First-principles data

Mg4Ir7As6 in Im-3m, cubic was studied in r2SCAN meta-GGA, where its electron-phonon interaction constant λel-ph equals 0.63, its share of the total EPC constant due to the three lowest-frequency phonon branches equals 16 %, its superconducting transition temperature equals 2.5 K, its anisotropic superconducting transition temperature equals 2.4 K, its McMillan Tc equals 2.8 K and its Allen–Dynes Tc equals 2.8 K. Within r2SCAN+U, Co2ScSnO6 in R3, rhombohedral is found to have an E_form of -2.09 eV atom⁻¹. Within DFT (PBEsol), InScAl6N8 in P3m1, trigonal is found to have a calculated Eg^dir of 1.532 eV. An oxygen vacancy (VO) in AgGeSbO5 in C2/c, monoclinic (reduced coordinates (0, 0.08, 0.25), position 4e) was studied in r2SCAN with HSE06 band edges, where its unpaired electron count at charge 0 equals 0.00 and its unpaired electron count at charge -1 equals 1.